Q: What does r2SCAN+rVV10 give for triclinic C₁₂H₁₂Cu₂N₂O₁₀ (P1̄, no. 2)?
A: The n-type DOS effective mass is 25 m₀, the effective density of states at the conduction band edge at 300 K is 3.1e+21 per cm³, the energy separation to the next conduction band of the same spin is 0.43 eV, the effective mass of a hole (m*h) is 1.4 m₀, the effective hole mass for density of states calculations is 2.3 m₀ and the 300 K effective density of valence-band states NV is 8.9e+19 per cm³.